Computed values

In$_{2}$BiSbSe$_{4}$ in P2/m, no. 10 by r²SCAN+SOC → cell volume V 218.4 Å³, number of atoms in the cell 8
AgGe$_{2}$SiP$_{4}$ in Fmm2, no. 42 by r²SCAN → volume of the conventional unit cell 650.6 Å³, number of atoms in the cell 32
AuBi$_{3}$O$_{6}$ in P2/m, no. 10 by r²SCAN-L → volume of the conventional unit cell 156.1 Å³, number of formula units Z 1
copper indium oxide in P4mm, no. 99 by r²SCAN → cell volume V 49.70 Å³, number of formula units Z 1
Ca$_{4}$N$_{2}$HI in R$\bar{3}$m, no. 166 by r²SCAN → unit cell volume (hexagonal axes) 463.8 Å³, number of atoms in the cell 24, volume per atom 19.33 Å³
wurtzite gallium nitride by r²SCAN0 → unit cell volume (Z = 2) 44.68 Å³, volume per atom 11.17 Å³
InGaSbAs in R3m, no. 160 by PBE+D3(BJ) → unit cell volume (hexagonal axes, 12 atoms) 348.8 Å³
CuAuS$_{4}$ in P2$_{1}$/m, no. 11 by r²SCAN → volume of the unit cell 234.7 Å³, number of atoms in the cell 12
GaAlSe$_{3}$ in R32, no. 155 by PBE → unit cell volume (hexagonal axes) 651.7 Å³, number of atoms in the cell 30, volume per atom 21.72 Å³
SnGe3Se4 in I4/mmm by r²SCAN → unit cell volume 375.7 Å³, number of atoms in the cell 16
Li$_{4}$ClF$_{3}$ in Pm$\bar{3}$m, no. 221 by PET-OMAD-S (machine-learned potential) → unit cell volume (8 atoms) 84.64 Å³
PbBi in P$\bar{6}$m2, no. 187 by TPSS → cell volume V 61.92 Å³, number of formula units Z 1
Mg2Hg4TeSe5 in Cm by HSE06 → volume of the unit cell (Z = 2) 706.1 Å³
MgBe$_{3}$Se$_{4}$ in P6$_{3}$mc, no. 186 by PBEsol → conventional cell volume (Z = 2) 305.0 Å³
Sc3BiTe2 in Immm by PBEsol → volume of the unit cell (Z = 2) 300.7 Å³, volume per atom 25.06 Å³
Li$_{3}$CrF$_{6}$ in P2$_{1}$/c, no. 14 by r²SCAN+U → cell volume (20 atoms) 192.4 Å³, volume per atom 9.620 Å³
SrSn$_{2}$S$_{3}$ in C2/m, no. 12 by PBEsol → unit cell volume (12 atoms) 298.9 Å³, volume per atom 24.91 Å³
Cs$_{3}$Rb$_{5}$S$_{4}$ in Pm, no. 6 by mBEEF → unit cell volume 469.4 Å³, number of formula units Z 1
Ca$_{2}$Sn$_{4}$BiSb$_{3}$ in Pm, no. 6 by PBEsol → unit-cell volume 273.1 Å³, number of atoms in the cell 10
SrZnGe in P6$_{3}$/mmc, no. 194 by r²SCAN → unit cell volume (Z = 2) 146.7 Å³
Li6PO5Cl in F-43m by r²SCAN+D4 → cell volume (Z = 4) 546.7 Å³, volume per atom 10.51 Å³
Ti$_{2}$SiS$_{5}$ in R$\bar{3}$m, no. 166 by r²SCAN+rVV10 → cell volume (hexagonal axes, Z = 3) 465.6 Å³, volume per atom 19.40 Å³
Ba$_{2}$YPO$_{6}$ in Fm$\bar{3}$m, no. 225 by r²SCAN+rVV10 → unit cell volume 511.2 Å³, number of formula units Z 4, volume per atom 12.78 Å³
Ti$_{3}$CoS$_{6}$ in R$\bar{3}$, no. 148 by r²SCAN → unit cell volume (hexagonal axes) 495.2 Å³, number of formula units Z 3, volume per atom 16.51 Å³